{"compound": "TlC3H2Se", "space_group": "P-1", "system": "holes", "method": "HSE06 + spin-orbit coupling", "Seebeck coefficient (1e+18 cm⁻³ doping, 300 K) [μV K⁻¹]": 583, "Seebeck coefficient (1e+19 cm⁻³ doping, 300 K) [μV K⁻¹]": 386, "Seebeck coefficient (1e+20 cm⁻³ doping, 300 K) [μV K⁻¹]": 196, "Seebeck coefficient (1e+21 cm⁻³ doping, 300 K) [μV K⁻¹]": 53}